## TiTa5Al2 in P-4m2
vdW-DF2 results
unit-cell volume (8 atoms): 146.3 Å³
volume per atom: 18.29 Å³

## Ir2Au2Be3 in I4/mmm
r2SCAN results
unit-cell volume (14 atoms): 172.5 Å³

## In3PSb2 in I-4m2
RPBE results
unit-cell volume: 413.2 Å³
number of formula units Z: 2

## Al2SiO2N2 in P4_122
r2SCAN results
unit-cell volume: 246.1 Å³
number of atoms in the cell: 28
volume per atom: 8.790 Å³

## Tl2Hg5Te8 in I-4m2
r²SCAN+rVV10 results
unit-cell volume (30 atoms): 1058 Å³
volume per atom: 35.25 Å³

## GdCo3Si2 in Imma
r2SCAN results
unit-cell volume: 322.1 Å³
number of atoms in the cell: 24

## BaCo3Ni2 in P6/mmm
HSE06 results
remark: doubtful: the cell isn't fully relaxed
unit-cell volume (6 atoms): 98.80 Å³

## ordered Ta0.75Nb0.25Cr2 in P-4m2
MS-PBEl results
unit-cell volume (12 atoms): 162.0 Å³

## MgRuAl4 in Pmma
r2SCAN results
unit-cell volume (12 atoms): 195.7 Å³
volume per atom: 16.31 Å³

## stannite Cu2CdGeTe4
PET-OMat-S+D3(BJ) (machine-learned potential) results
unit-cell volume: 450.5 Å³
number of formula units Z: 2

## K2VI3F in Immm
HSEsol results
unit-cell volume (14 atoms): 433.3 Å³

## MgCd2S3 in Cmc2_1
r2SCAN results
unit-cell volume: 586.3 Å³
number of atoms in the cell: 24

## Hf2MoPd in Fm-3m
PBEsol results
unit-cell volume (Z = 4): 278.5 Å³
volume per atom: 17.41 Å³

## Nb7C2 in C2/m
r2SCAN results
unit-cell volume: 279.0 Å³
number of formula units Z: 2
volume per atom: 15.50 Å³

## Ni4Cu2InGa in I4/mmm
rev-vdW-DF2 results
unit-cell volume: 198.0 Å³
number of formula units Z: 2
volume per atom: 12.37 Å³

## ordered SnAs0.8P0.2 in I4/mmm
PBEsol results
unit-cell volume: 457.4 Å³
number of atoms in the cell: 20

## BeAl2S4 in Pnma
r²SCANh results
unit-cell volume (Z = 4): 552.2 Å³
volume per atom: 19.72 Å³

## PdGe in P213
rMS-RPBEl results
unit-cell volume (Z = 4): 124.7 Å³

## Hf2NbO6 in P2_1/c
r2SCAN results
unit-cell volume: 437.4 Å³
number of atoms in the cell: 36
volume per atom: 12.15 Å³

## Cs8Sb2Te in Immm
r²SCAN+rVV10 results
unit-cell volume: 1093 Å³
number of formula units Z: 2

## Li2As in Pnma
r2SCAN results
unit-cell volume (Z = 4): 189.4 Å³

## Ta5NbC3 in P31m
PET-OMAD-S (machine-learned potential) results
unit-cell volume (9 atoms): 122.7 Å³
volume per atom: 13.63 Å³

## Ca2PuI6 in C2/m
r²SCAN+rVV10 results
unit-cell volume (Z = 2): 738.4 Å³

## PbSrF2I2 in R-3m
PBEsol results
unit-cell volume (hexagonal axes): 520.4 Å³
number of atoms in the cell: 18
volume per atom: 28.91 Å³

## Sc4TeSe5 in C2
PBEsol results
unit-cell volume: 488.7 Å³
number of atoms in the cell: 20

## NbRu2Cu in Fm-3m
r2SCAN results
unit-cell volume: 226.5 Å³
number of atoms in the cell: 16

## cesium thioantimonate(V) in P-42_1c
r2SCAN results
unit-cell volume (16 atoms): 611.2 Å³
volume per atom: 38.20 Å³

## ordered Pt5Si0.5Ge0.5 in P-1
r2SCAN results
unit-cell volume: 185.1 Å³
number of atoms in the cell: 12

## Ni3ZnTa2O9 in P3c1
PBE+U results
unit-cell volume (30 atoms): 330.6 Å³

## Zr4PTe4 in C2/m
r²SCAN+rVV10 results
unit-cell volume: 457.2 Å³
number of atoms in the cell: 18

## BaRu3Ni2 in P6/mmm
HSE06 results
unit-cell volume: 98.26 Å³
number of atoms in the cell: 6

## Ta2Zn3Al in P6_3/mmc
r2SCAN results
unit-cell volume (Z = 2): 176.8 Å³